With DFT-r2SCAN, we obtain for Ti2Te in C2/m a net moment of 0.0 μB per atom.

Calculations on Pt2Ag3 in R-3m with DFT-r2SCAN yield a theoretical band gap of 0.0 eV.

Calculations on Zn2V3O8 in P1 with r²SCAN+U and HSE06 (remark: signs depend on the cell's orientation) yield a piezoelectric stress coefficient (e21) of -0.01 C/m², a piezoelectric stress coefficient (e22) of -0.03 C/m², a piezoelectric stress coefficient (e23) of -0.02 C/m², a piezoelectric stress coefficient (e24) of -0.02 C/m², a piezoelectric stress coefficient (e25) of -0.10 C/m² and a piezoelectric stress coefficient (e26) of -0.05 C/m².

With GAM, we obtain for CdZn4Se5 in I4/mmm (on the lattice of PbZn4Se5) a density of states within about 0.2 eV of the Fermi level of 0.359 states/eV per atom.

Calculations on RaP2O6 in P-31m with DFT-r2SCAN yield a lowest optical phonon at the zone centre (negative if imaginary) of 89.25 cm⁻¹, a mean electronic relative permittivity of 3.118, a long-wavelength refractive index (mean over directions) of 1.766 and a birefringence (extraordinary less ordinary index) of 0.009.

With r²SCAN+rVV10, we obtain for BaSiP2 in I-42d (remark: without LO-TO splitting) a top optical phonon of 467 cm⁻¹.

Calculations on a dilute Mo solute in CrB-type VB in Cmcm with DFT-r2SCAN (remark: it replaces V; with a chemical potential of -1.21 eV for the replaced atom) yield a heat of solution from its element of -0.49 eV.

With r²SCAN+rVV10, we obtain for hexagonal Hf5Al3N (10-10) grown on cubic ZnGa2O4 (110) (remark: this method failed a lab check: work of separation) a work of separation of 2.87 J/m².

Calculations on Ti6FeCo in I4/mmm with DFT-r2SCAN yield a theoretical band gap of 0.0 eV.

Calculations on Ra2MgP2 in Cmc2_1 with r²SCAN+rVV10 yield a theoretical band gap of 1.1 eV.

With DFT-PBEsol, we obtain for GeSi3 in I-42d a lowest optical phonon at the zone centre (negative if imaginary) of 107.3 cm⁻¹.

Calculations on Ca2Pt4Ga3Al in P-4m2 with DFT-r2SCAN yield an electrons per atom (filled shells, Al 3p) of 2.1 and a band centre from the Fermi level (filled shells, Al 3p) of -3.90 eV.